| Formula | Symmetry | Method | Spin-alignment-induced bandgap narrowing in HSE06 [eV] | HSE06 band gap E_g for ferromagnetic ordering [eV] |
|---|---|---|---|---|
| V3SBr7 | P3m1 | hybrid DFT (HSE06) | 0.17 | 2.18 |